Compound; Space group; Theory; Result
RbGd2F7; Cmmm, No. 65; r2SCAN; "nearest neighbours (Gd–F) 2.23 Å; nearest neighbours (Rb–F) 3.08 Å"
YZr2B6; P6/mmm; r2SCAN; "nearest neighbours (B–B) 1.80 Å; nearest neighbours (Zr–B) 2.59 Å; nearest neighbours (Y–B) 2.62 Å"
BaLa2MgO5; Immm, No. 71; r2SCAN; "nearest neighbours (Mg–O) 1.94 Å; nearest neighbours (La–O) 2.41 Å; nearest neighbours (Ba–O) 3.01 Å"
BFO; C2/m, No. 12; r2SCAN+U; "nearest neighbours (Fe–O) 1.93 Å; nearest neighbours (Bi–O) 2.18 Å"
Mg30MnSnO32; P4/mmm; r2SCAN+U; "nearest neighbours (Mg–O) 1.95 Å; nearest neighbours (Mn–O) 2.00 Å; nearest neighbours (Sn–O) 2.26 Å"
Sc3Rh2Ge4; C2/m, No. 12; r2SCAN; "nearest neighbours (Rh–Ge) 2.40 Å; nearest neighbours (Sc–Ge) 2.77 Å"
CdZnTiO4; Cmcm, No. 63; r2SCAN; "nearest neighbours (Ti–O) 1.81 Å; nearest neighbours (Zn–O) 1.91 Å; nearest neighbours (Cd–O) 2.29 Å"
K4I2O9; P63/mmc; r2SCAN; "nearest neighbours (I–O) 1.80 Å; nearest neighbours (K–O) 2.57 Å"
Li2PdH5; Cmcm; r2SCAN; "nearest neighbours (Pd–H) 1.62 Å; nearest neighbours (Li–H) 1.90 Å"
LiIn2CrCl6; Fm-3m, No. 225; r2SCAN+U; "nearest neighbours (Cr–Cl) 2.36 Å; nearest neighbours (Li–Cl) 2.55 Å; nearest neighbours (In–Cl) 3.47 Å"
V2Pd8In; C2/m, No. 12; r2SCAN; "nearest neighbours (V–Pd) 2.68 Å; nearest neighbours (Pd–In) 2.75 Å"
Ca6N3HBr2; P-3m1; r2SCAN; "nearest neighbours (Ca–N) 2.44 Å; nearest neighbours (Ca–H) 2.68 Å; nearest neighbours (Ca–Br) 3.07 Å"